PET-OMat-S (machine-learned potential) predicts that MgTaCo2 [Fm-3m] has a conventional cell volume of 218.4 Å³ and a number of formula units Z of 4.

r²SCAN predicts that ZrV$_{2}$WN$_{2}$ [P4mm] has a cell volume (Z = 1) of 71.16 Å³.

SevenNet-0 (machine-learned potential) predicts that scheelite-type LiBiF$_{4}$ has a cell volume (Z = 4) of 325.5 Å³.

PBE predicts that Y2NiPtO6 [P21/c] has a conventional cell volume of 233.0 Å³ and a number of atoms in the cell of 20.

r2SCAN+rVV10 predicts that Pd$_{5}$RhSe$_{12}$ [C2/m] has a unit cell volume (36 atoms) of 746.3 Å³.

PET-OMAD-S (machine-learned potential) predicts that Re$_{3}$Ga [Pm$\bar{3}$n] has a conventional cell volume (8 atoms) of 115.0 Å³.

MACE-MPA-0 (machine-learned potential) predicts that Al$_{4}$P$_{2}$AsSb [R3m] has a cell volume (hexagonal axes) of 556.9 Å³ and a number of formula units Z of 3.

r²SCAN gives La$_{2}$C [R$\bar{3}$m] a unit-cell volume (hexagonal axes) of 254.1 Å³, a number of atoms in the cell of 9 and a volume per atom of 28.23 Å³.

r²SCAN predicts that rock-salt ScSe [Fm-3m] has a unit-cell volume of 162.8 Å³ and a number of atoms in the cell of 8.

PET-OMat-S (machine-learned potential) gives hexagonal LiO [P63/mmc] a volume of the conventional unit cell of 66.05 Å³ and a number of atoms in the cell of 8.

r²SCAN predicts that TiPtSO3 [Cm] has a volume of the conventional unit cell (24 atoms) of 302.7 Å³ and a volume per atom of 12.61 Å³.

optB88-vdW predicts that BaCaSbH [P6$_{3}$mc] has a conventional cell volume of 259.5 Å³ and a number of formula units Z of 2.

PBEsol gives C15 Mg2La [Fd-3m] a unit cell volume (Z = 8) of 654.4 Å³.

r2SCAN+rVV10 gives Rh$_{2}$NiCu$_{2}$Al$_{5}$ [Cm] a unit-cell volume (Z = 2) of 278.2 Å³ and a volume per atom of 13.91 Å³.

r2SCAN+U+rVV10 predicts that CsCr$_{2}$Cl$_{3}$F$_{3}$ [P$\bar{1}$] has a volume of the conventional unit cell of 383.2 Å³ and a number of atoms in the cell of 18.

PBE predicts that MgTiN$_{2}$ [P2/c] has a unit cell volume of 79.76 Å³ and a number of formula units Z of 2.